Simulation summary

DFT-PBEsol predicts that MnGa2 (I4/mmm) has a cell volume V (6 atoms) of 78.99 Å³ and a volume per atom of 13.17 Å³.
PET-MAD-S 1.6 (machine-learned potential) predicts that orthorhombic V5Cu (Cmmm, No. 65) has a unit-cell volume (Z = 2) of 155.2 Å³.
r2SCAN+SOC gives rhombohedral Ca2PdAl3 (R-3m, No. 166) a cell volume V (hexagonal axes) of 361.5 Å³ and a number of formula units Z of 3.
PET-OMAD-S (machine-learned potential) gives monoclinic InTl4AlSb6 (Cm, No. 8) a unit-cell volume of 837.1 Å³, a number of atoms in the cell of 24 and a volume per atom of 34.88 Å³.
r2SCAN+rVV10 gives B9O13Cl (P21) a cell volume V of 434.7 Å³ and a number of formula units Z of 2.
r2SCAN+rVV10 predicts that trigonal HfTiSe2Te2 (P3m1, No. 156) has a volume of the conventional unit cell of 159.3 Å³ and a number of atoms in the cell of 6.
DFT-r2SCAN predicts that Ce2Rh4Pt2B (P4/mmm) has a unit cell volume (Z = 1) of 143.4 Å³ and a volume per atom of 15.93 Å³.
DFT-r2SCAN gives cubic CsH7 (P213, No. 198) a unit-cell volume of 530.9 Å³ and a number of formula units Z of 4.
TM gives orthorhombic CaTi2N3 (Immm, No. 71) a unit cell volume (Z = 2) of 142.5 Å³ and a volume per atom of 11.87 Å³.
DFT (LDA) gives tetragonal MoWFe2Ga4Ge4 (I-42m, No. 121) a conventional cell volume of 364.9 Å³ and a number of atoms in the cell of 24.
PET-OMat-S+D3(BJ) (machine-learned potential) predicts that Ga2AlInTe2S2 (Cm) has a conventional cell volume of 425.4 Å³ and a number of formula units Z of 2.
DFT-r2SCAN predicts that YReSi (P-62m) has a cell volume (9 atoms) of 162.5 Å³ and a volume per atom of 18.06 Å³.
DFT-r2SCAN gives CaScGaH2 (I4mm) a conventional cell volume of 149.4 Å³, a number of atoms in the cell of 10 and a volume per atom of 14.94 Å³.
r2SCAN+rVV10 gives orthorhombic CoTa4Te4 (Pbam, No. 55) a unit cell volume (36 atoms) of 931.0 Å³ and a volume per atom of 25.86 Å³.
DFT-r2SCAN gives tetragonal Mg2Cd14TeS15 (P4/mmm, No. 123) a unit cell volume of 656.3 Å³ and a number of formula units Z of 1.
WC predicts that rhombohedral Zn2GaAl3O8 (R-3m, No. 166) has a cell volume V (hexagonal axes) of 411.7 Å³, a number of formula units Z of 3 and a volume per atom of 9.803 Å³.
MACE-MPA-0 (machine-learned potential) predicts that A-type cerium sesquioxide has a unit-cell volume (Z = 1) of 76.22 Å³ and a volume per atom of 15.24 Å³.
DFT-r2SCAN gives tetragonal BaSrSn2N4 (I-4, No. 82) a unit-cell volume of 285.0 Å³, a number of atoms in the cell of 16 and a volume per atom of 17.81 Å³.
DFT-PBE gives monoclinic Lu4Ni (P21/c, No. 14) a unit cell volume (20 atoms) of 502.6 Å³.
DFT-r2SCAN gives BaAu2Si2 (I4/mmm) a volume of the unit cell (Z = 2) of 221.1 Å³.
DFT (LDA) predicts that cubic LiCu2Ge (Fm-3m, No. 225) has a unit-cell volume of 190.0 Å³ and a number of atoms in the cell of 16.
DFT (LDA) predicts that Ca2SnTe3 (P-3m1) has a volume of the conventional unit cell (Z = 1) of 182.3 Å³ and a volume per atom of 30.38 Å³.
SCAN predicts that rhombohedral InGeTe2 (R-3m, No. 166) has a unit cell volume (hexagonal axes, 12 atoms) of 335.4 Å³.
DFT-r2SCAN predicts that monoclinic Ca3Ga2N4 (C2/c, No. 15) has a unit cell volume of 491.0 Å³, a number of atoms in the cell of 36 and a volume per atom of 13.64 Å³.
DFT-r2SCAN predicts that Hf3Zn5 (R-3m) has a volume of the unit cell (hexagonal axes, 72 atoms) of 1194 Å³.
PET-OMAD-S (machine-learned potential) gives 2H-cuprous aluminate (P63/mmc, No. 194) a cell volume V of 79.37 Å³ and a number of formula units Z of 2.
AM05 gives InPS (P21/m) a unit-cell volume of 121.9 Å³, a number of atoms in the cell of 6 and a volume per atom of 20.32 Å³.
PET-OMAD-S (machine-learned potential) predicts that trigonal IrPt2 (P-3m1, No. 164) has a unit cell volume of 44.07 Å³ and a number of atoms in the cell of 3.
DFT-r2SCAN gives cubic GeSnO3 (Pm-3m, No. 221) a unit cell volume of 64.50 Å³, a number of formula units Z of 1 and a volume per atom of 12.90 Å³.
DFT-r2SCAN gives orthorhombic W2Ru (Cmmm, No. 65) a unit cell volume of 183.2 Å³ and a number of atoms in the cell of 12.
PET-MAD-S 1.6 (machine-learned potential) gives tetragonal Cu2In5Sn (P4mm, No. 99) a unit cell volume of 173.7 Å³ and a number of formula units Z of 1.
rev-vdW-DF2 gives trigonal bismuth telluride iodide (P-3m1, No. 164) a unit cell volume (6 atoms) of 229.9 Å³.